First-principles data

Task: estimate the r²SCAN result for CoNi8In5 [Amm2].
Answer: cell volume 407.4 Å³, number of atoms in the cell 28 and volume per atom 14.55 Å³

Q: What does HSE give for AlCu [P6/mmm]?
A: The unit cell volume is 91.12 Å³ and the number of atoms in the cell is 6.

Q: What does LDA give for CaZnO2 [P4/mmm]?
A: The unit-cell volume (Z = 1) is 45.11 Å³.

Task: estimate the r²SCAN result for Al3Co4Ti [R-3m].
Answer: cell volume (hexagonal axes) 284.4 Å³ and number of atoms in the cell 24

Q: What does GGA-PBEsol give for Au2HfS2Se [C2/m]?
A: The unit cell volume is 587.1 Å³ and the number of formula units Z is 4.

Q: What does BLYP give for spinel CdS4Tm2?
A: The unit cell volume (Z = 8) is 1463 Å³.

Task: estimate the r²SCAN result for BePdSi3 [P3m1].
Answer: unit cell volume (5 atoms) 85.35 Å³ and volume per atom 17.07 Å³

Q: What does BEEF-vdW give for Cu3Pt [Pm-3m]?
A: The cell volume is 53.20 Å³, the number of formula units Z is 1 and the volume per atom is 13.30 Å³.

Q: What does r²SCAN give for trisodium niobate [P1]?
A: The cell volume V (8 atoms) is 107.4 Å³.

Q: What does HSE give for AlCd2Pt4Zn [Fmm2]?
A: The unit cell volume (32 atoms) is 503.1 Å³.

Task: estimate the r²SCAN result for Cd3PbSe4 [Pm-3m].
Answer: volume of the conventional unit cell (Z = 1) 197.1 Å³

Q: What does r²SCAN give for C4CrTi4 [I4/m]?
A: The volume of the unit cell is 198.0 Å³ and the number of formula units Z is 2.

Task: estimate the GGA-PBE result for Br2N2Sr2Ti [I4/mmm].
Answer: unit-cell volume 302.9 Å³ and number of formula units Z 2

Q: What does LDA give for AuZn2Zr3 [P4/mmm]?
A: The volume of the unit cell (6 atoms) is 106.2 Å³.

Q: What does r2SCAN+rVV10 give for bismuth sesquioxide [C2/c]?
A: The cell volume V (40 atoms) is 690.4 Å³ and the volume per atom is 17.26 Å³.

Q: What does GGA-PBEsol give for Al2BiLaO6 [R32]?
A: The unit cell volume (hexagonal axes) is 325.1 Å³, the number of atoms in the cell is 30 and the volume per atom is 10.84 Å³.